Calculated properties

Q: What does r²SCAN+rVV10 give for Rb2OsBrCl6 in P-1?
A: The energy above hull is 81 meV/atom, the cohesive energy is 3.24 eV/atom, the density is 3.66 g/cm³ and the formation energy with spin-orbit coupling is -1.285 eV/atom.

Q: What does r2SCAN meta-GGA give for RaSi₂P₂ in P4₂mc, no. 105?
A: The energy above hull is 3 meV/atom, the cohesive energy is 4.16 eV/atom, the density is 4.68 g/cm³ and the formation energy with spin-orbit coupling is -0.646 eV/atom.